{"compound": "PtSnTe₃S", "space_group": "P3m1, No. 156", "system": "-1% axial strain in the [112̄0] direction", "method": "r²SCAN+D3(BJ)", "lowest zone-center optical phonon frequency (negative if imaginary) [cm^-1]": 26.85}
{"compound": "Y₂ScRhGa₃Ge₂", "space_group": "Amm2, No. 38", "method": "r2SCAN meta-GGA", "number of electrons in occupied 4p states per Ge atom": 3.0, "occupied Ge 4p band centre relative to EF [eV]": -3.25}
{"compound": "Fe3RuRh6", "space_group": "P21/m", "method": "r2SCAN meta-GGA", "mean atomic volume [A^3/atom]": 13.4}
{"compound": "C2H8Br3CdN", "space_group": "P21/c", "method": "r²SCAN+rVV10", "avg. Bader charge (N) [e]": -1.10, "avg. Bader charge (H) [e]": 0.17, "avg. Bader charge (Cd) [e]": 1.08, "avg. Bader charge (C) [e]": 0.25, "avg. Bader charge (Br) [e]": -0.62}
{"compound": "AuAlTe₂", "space_group": "Pccm, No. 49", "system": "conduction electrons", "method": "HSE06 + SOC", "maximum PF/τ at 900 K with a Seebeck coefficient of at least 100 μV/K in magnitude [×10¹⁰ W/(m K² s)]": 13}
{"compound": "Ba2Bi2O2S3", "space_group": "C2/m", "system": "electrons", "method": "HSE06 + SOC", "thermoelectric power at 600 K and a carrier density of 1e+18 cm⁻³ [μV K⁻¹]": -653, "thermoelectric power at 600 K and a carrier density of 1e+19 cm⁻³ [μV K⁻¹]": -454, "thermoelectric power at 600 K and a carrier density of 1e+20 cm⁻³ [μV K⁻¹]": -257, "thermoelectric power at 600 K and a carrier density of 1e+21 cm⁻³ [μV K⁻¹]": -56}
{"compound": "WAl₃", "space_group": "C2/m, No. 12", "method": "r2SCAN meta-GGA", "stiffness coefficient c11 [GPa]": 321, "stiffness coefficient c12 [GPa]": 111, "stiffness coefficient c13 [GPa]": 54.8, "stiffness coefficient c22 [GPa]": 266, "stiffness coefficient c23 [GPa]": 95.9, "stiffness coefficient c33 [GPa]": 302}
{"compound": "CrNb₂Se₆", "space_group": "P1̄, No. 2", "method": "r²SCAN+rVV10", "largest local spin moment inside an integration sphere [μ_B]": 2.69}
{"compound": "GaPO₄", "space_group": "P6₂22, No. 180", "method": "r2SCAN meta-GGA", "mass density [g/cm3]": 3.03, "signed distance to the hull of all other phases (positive above) [meV atom⁻¹]": 49, "cohesion energy [eV atom⁻¹]": 5.19, "experimental value": "GaPO4 (P3121): density 3570 kg/m³"}
{"compound": "K₂NpPuBr₈", "space_group": "P1̄, No. 2", "method": "r²SCAN+rVV10", "enthalpy of formation [eV atom⁻¹]": -1.90}
{"compound": "Tl₂CeAs₂O₆", "space_group": "C2/m, No. 12", "method": "HSE06 hybrid DFT", "calculated direct band gap [eV]": 1.96, "calculated fundamental gap including spin–orbit effects [eV]": 1.85, "calculated spin-orbit-corrected direct band-gap energy [eV]": 1.85}
{"compound": "ZrAgGe₂", "space_group": "P4/nmm, No. 129", "method": "DFT (PBEsol)", "lowest zone-center optical phonon frequency (negative if imaginary) [cm^-1]": 81.12, "e-ph resistivity at 300 K (I ∥ ab) [μΩ-cm]": 23.61, "phonon-induced electrical resistivity in the c direction at 300 K [μΩ-cm]": 39.12, "electron-phonon coupling parameter": 0.426, "electronic mean free path ℓ at 300 K [nm]": 6.497}
{"compound": "Mg₂Sb", "space_group": "C2/m, No. 12", "method": "r2SCAN meta-GGA", "NN Mg–Sb separation [Å]": 2.91}
{"compound": "CuAu₅In₂", "space_group": "Pmm2, No. 25", "system": "+1% (010) biaxial strain", "method": "WC", "remark": "doubtful: the k-mesh, or the interpolation on it, may be too coarse", "DOS near EF (about ±0.2 eV) [states/eV per atom]": 0.309}
{"compound": "Mg4ZnSe5", "space_group": "R3m", "system": "Se vacancy, site 3a at 0 0 0.75, in the growth that favours it most", "method": "r²SCAN+rVV10 with HSE06 band edges", "charge-state +2 formation energy (EF at the VB maximum) [eV]": -0.62, "charge-state +1 formation energy (EF at the VB maximum) [eV]": 1.03, "charge-state 0 formation energy (EF at the VB maximum) [eV]": 2.46, "charge-state -1 formation energy (EF at the VB maximum) [eV]": 5.64, "charge-state -2 formation energy (EF at the VB maximum) [eV]": 9.36}
{"compound": "monoclinic CaC₂-III", "method": "HSE06 hybrid DFT", "lowest zone-center optical phonon frequency (negative if imaginary) [cm^-1]": 93.80}
{"compound": "Sr₂In₂O₅", "space_group": "C2/m, No. 12", "system": "valence-band holes", "method": "HSE06 + SOC", "thermoelectric power at 900 K and a carrier density of 1e+18 cm⁻³ [μV K⁻¹]": 781, "thermoelectric power at 900 K and a carrier density of 1e+19 cm⁻³ [μV K⁻¹]": 583, "thermoelectric power at 900 K and a carrier density of 1e+20 cm⁻³ [μV K⁻¹]": 385, "thermoelectric power at 900 K and a carrier density of 1e+21 cm⁻³ [μV K⁻¹]": 192}
{"compound": "Ti₃Mo₅", "space_group": "Cmmm, No. 65", "method": "r2SCAN meta-GGA", "mass density [g/cm3]": 8.286, "avg. NN distance rNN [Å]": 2.694, "unit-cell parameter a [Å]": 6.314, "length of lattice vector b [Å]": 8.736, "cell parameter along the c axis [Å]": 4.530, "mean Ti-site bond distance (CN = 8) [Å]": 2.731}
{"compound": "Y₈AsP₃Te₄", "space_group": "R3̄m, No. 166", "method": "r²SCAN+rVV10", "main component Vzz of the EFG tensor at As [×10²¹ V/m²]": 0.61, "electric field gradient asymmetry η at the arsenic nucleus": 0.00, "magnitude of e²qQ/h at the As site [MHz]": 4.57, "highest NQR transition frequency for As [MHz]": 2.28, "main component Vzz of the EFG tensor at P [×10²¹ V/m²]": 0.29, "electric field gradient asymmetry η at the phosphorus nucleus": 0.50}
{"compound": "Li₃As", "space_group": "P6₃/mmc, No. 194", "method": "r²SCAN + SOC", "remark": "The undoped crystal's own electrons and holes change the coefficient by 10 μV/K or more up to 10¹⁸ per cm³ at 900 K, and the second set's often at heavier doping and lower temperature too. Those values hang on the gap, and on giving electrons and holes the same relaxation time. r2SCAN usually makes a gap too narrow. HSE06 gives these bands a gap of 1.08 eV", "Seebeck tensor component Saa at 600 K without doping [μV K⁻¹]": -251, "Seebeck tensor component Saa at 900 K without doping [μV K⁻¹]": -171, "intrinsic Scc(600 K) [μV K⁻¹]": -768, "intrinsic Scc(900 K) [μV K⁻¹]": -549}
{"compound": "CuZnOS", "space_group": "P3m1, No. 156", "system": "(112̄0) face, 10.0 Å thick", "method": "PBEsol+U", "DOS near EF (about ±0.2 eV) [states/eV per atom]": 0.468}
{"compound": "Mg8RuCu2", "space_group": "Immm", "method": "r2SCAN meta-GGA", "orbital-resolved DOS at EF for Ru 4d (eV⁻¹ per Ru atom)": 0.91, "orbital-resolved DOS at EF for Cu 3d (eV⁻¹ per Cu atom)": 0.044}
{"compound": "La3Mg3Pt2Au", "space_group": "P-62m", "method": "r2SCAN meta-GGA", "main component Vzz of the EFG tensor at La [×10²¹ V/m²]": -4.96, "magnitude of e²qQ/h at the La site [MHz]": 24.7, "highest NQR transition frequency for La [MHz]": 5.26, "main component Vzz of the EFG tensor at Mg [×10²¹ V/m²]": 0.57, "electric field gradient asymmetry η at the magnesium nucleus": 0.63}
{"compound": "B-Ta₂O₅", "method": "r²SCAN+rVV10", "enthalpy of formation [eV atom⁻¹]": -3.13, "experimental value": "Ta2O5 (β): formation enthalpy -489 kcal/mol (powder, 298.15 K, combustion bomb calorimetry)"}
{"compound": "Zn₄Se₃S", "space_group": "P4̄3m, No. 215", "system": "sulfur-on-zinc antisite defect (S_Zn)", "method": "r²SCAN with HSE06 band edges", "ZPL energy for hole capture by the -1 charge state [eV]": 1.70, "relaxation energy for hole capture in charge state -1 [eV]": 1.18}
{"compound": "Sr₂Mg₄Sn₃Ge", "space_group": "P4̄m2, No. 115", "method": "r2SCAN meta-GGA", "Im ε_inter at ħω = 0.5 eV": 19, "Im ε_inter at ħω = 0.75 eV": 10, "Im ε_inter at ħω = 1 eV": 6.5, "Im ε_inter at ħω = 1.25 eV": 4.8, "Im ε_inter at ħω = 1.5 eV": 5.2, "Im ε_inter at ħω = 2 eV": 12}
{"compound": "NaUSb₂S₆", "space_group": "R3, No. 146", "method": "r²SCAN+rVV10 shifted to the HSE06 gap", "refractive index in the long-wavelength limit": 2.81, "ε_inf": 7.88, "589 nm refractive index": 3.35, "long-wavelength refractive-index anisotropy": 0.049, "double refraction for 589 nm light": 0.193, "direct absorption onset at α = 1 μm⁻¹ [eV]": 2.12}
{"compound": "PuHBrCl", "space_group": "R3m, No. 160", "method": "r²SCAN+rVV10", "NN Pu–H separation [Å]": 2.26, "NN Pu–Cl separation [Å]": 2.85, "NN H–Br separation [Å]": 2.96}
{"compound": "CsTaB₂O₆", "space_group": "Pmn2₁, No. 31", "system": "beryllium-on-boron substitution (Be_B)", "method": "HSE06 hybrid DFT", "remark": "further charges may be stable", "(0/-) charge transition level above the VBM [eV]": 1.10, "(0/-) charge transition level below the CBM [eV]": 3.83}
{"compound": "In₂Se", "space_group": "Cmcm, No. 63", "method": "BEEF-vdW", "DOS near EF (about ±0.2 eV) [states/eV per atom]": 0.301}
{"compound": "SnC2O4", "space_group": "C2/c", "method": "r²SCAN+rVV10 shifted to the HSE06 gap", "refractive index in the long-wavelength limit": 1.86, "ε_inf": 3.45, "589 nm refractive index": 1.90, "long-wavelength refractive-index anisotropy": 0.134, "double refraction for 589 nm light": 0.146, "Abbe coefficient": 25}
{"compound": "BaZrGeO₅", "space_group": "C2/c, No. 15", "method": "r2SCAN meta-GGA", "E above hull [meV atom⁻¹]": 13, "cohesion energy [eV atom⁻¹]": 6.18, "mass density [g/cm3]": 5.26}